Calculated properties

r2SCAN predicts that Ti$_4$NbAl (space group P2$_1$/m) has a cell volume V (12 atoms) of 204.7 Å³ and a volume per atom of 17.06 Å³.
r2SCAN+D3(BJ) predicts that C$_{10}$H$_6$Br$_2$N$_2$O$_4$ (space group P$\bar{1}$) has a cell volume V of 291.5 Å³ and a number of atoms in the cell of 24.
rVV10 predicts that hexagonal HgO has a cell volume V (Z = 3) of 102.7 Å³.
PBEsol predicts that MnFeB$_2$ (space group I4$_1$md) has a cell volume V of 127.4 Å³, a number of formula units Z of 4 and a volume per atom of 7.964 Å³.
r2SCAN+D4 gives In$_6$As$_5$N (space group P31m) a cell volume V of 306.7 Å³ and a number of atoms in the cell of 12.
r2SCAN gives NiCuGaAl (space group F-43m) a cell volume V of 197.1 Å³, a number of atoms in the cell of 16 and a volume per atom of 12.32 Å³.
r2SCAN+rVV10 gives ScSbSe3 (space group P21/m) a cell volume V of 268.6 Å³ and a number of atoms in the cell of 10.
r2SCAN predicts that CuNi6O12 (space group P-1) has a cell volume V of 192.5 Å³ and a number of formula units Z of 1.
r2SCAN+rVV10 gives VReS4 (space group Pbcm, orthorhombic) a cell volume V (Z = 4) of 415.7 Å³.
r2SCAN gives MgMnNi4 (space group F-43m, cubic) a cell volume V (Z = 4) of 297.6 Å³.
r2SCAN+D3(BJ) predicts that VMoS3Se (space group P3m1) has a cell volume V (12 atoms) of 219.2 Å³.
B3LYP gives Zn$_2$SnGeN$_4$ (space group I$\bar{4}$) a cell volume V of 204.4 Å³, a number of formula units Z of 2 and a volume per atom of 12.77 Å³.
PBEsol gives Sr$_2$AgBi (space group Pm$\bar{3}$m) a cell volume V (Z = 4) of 499.3 Å³ and a volume per atom of 31.20 Å³.
SevenNet-l3i5 (machine-learned potential) predicts that Mg3CdO4 (space group Cm) has a cell volume V of 405.1 Å³ and a number of formula units Z of 4.
MACE-MPA-0 (machine-learned potential) predicts that LaPb$_3$ (space group Pm$\bar{3}$m) has a cell volume V (Z = 1) of 121.9 Å³.
r2SCAN predicts that cubic ZrO2 (space group Fm-3m) has a cell volume V of 131.9 Å³ and a number of formula units Z of 4.
r2SCAN gives Na5In2SbTe4S4 (space group P2) a cell volume V (16 atoms) of 473.8 Å³ and a volume per atom of 29.61 Å³.
r2SCAN gives A15 Nb$_3$Sn a cell volume V (Z = 2) of 149.3 Å³.
r2SCAN predicts that TlCu$_6$S$_4$ (space group I4/mmm) has a cell volume V of 366.7 Å³ and a number of formula units Z of 2.
r2SCAN predicts that Sc$_6$Zn$_6$SnSi$_2$ (space group C2/m) has a cell volume V of 533.1 Å³, a number of formula units Z of 2 and a volume per atom of 17.77 Å³.
vdW-DF3-opt2 gives KBaHgSb (space group F$\bar{4}$3m) a cell volume V of 555.8 Å³ and a number of atoms in the cell of 16.
PET-OMat-S (machine-learned potential) gives PtHg$_3$Se$_3$Te (space group P4/mmm) a cell volume V of 189.7 Å³ and a number of atoms in the cell of 8.
PBEsol predicts that KLiTlAs (space group R3m) has a cell volume V (hexagonal axes) of 332.0 Å³, a number of formula units Z of 3 and a volume per atom of 27.66 Å³.
PET-MAD-S 1.6 (machine-learned potential) gives Ag2SnSbSe4 (space group P2/m) a cell volume V of 188.6 Å³ and a number of atoms in the cell of 8.